1. orthorhombic Cs3Se4Ta in Pnma: r2SCAN+rVV10 electron effective mass 2.30 m_e
2. orthorhombic CuLuPbS3 in Cmcm: DFT (r2SCAN) electron effective mass 0.59 m_e
3. In3GaSe4 in Cm, sheet, 2 layers: HISS+SOC electron effective mass 0.17 m_e
4. triclinic Pb3S4Se2Sn3 in P1: BEEF-vdW (remark: doubtful) electron effective mass 0.30 m_e
5. monoclinic BiSbSe6Y2 in Pm: GLLB-SC electron effective mass 0.62 m_e
6. orthorhombic C3H3IO2 in Cmce, under 2 GPa pressure: vdW-DF-cx electron effective mass 1.90 m_e
7. rhombohedral As2CaGa2O7 in R32: DFT (r2SCAN) electron effective mass 1.52 m_e
8. orthorhombic CaNiO9P2Sn in Pnma: r2SCAN+U electron effective mass 0.59 m_e